Simulation summary

Within r2SCAN, Ga4Ir3NiSr2 (No. 115) is found to have a volume of the unit cell of 186.8 Å³ and a number of formula units Z of 1.